First-principles data

| compound | space group | functional | result |
|---|---|---|---|
| Y5Al2Sb | I4/mcm | DFT (r2SCAN) | DOS at the Fermi level (SOC included) 0.90 per eV per atom |
| Ba2Au4Ga3Ge | P-4m2 | DFT (r2SCAN) | DOS at the Fermi level (SOC included) 0.56 per eV per atom |
| tetragonal hafnium tantalum nitride (HfTa₂N) | P4/nmm | DFT (r2SCAN) | DOS at the Fermi level (SOC included) 0.57 per eV per atom; E_coh (SOC) 7.37 eV per atom |
| tetragonal Pt₃Zn₂ intermetallic | P4/mmm | DFT (r2SCAN) | DOS at the Fermi level (SOC included) 0.40 per eV per atom; E_coh (SOC) 4.15 eV per atom |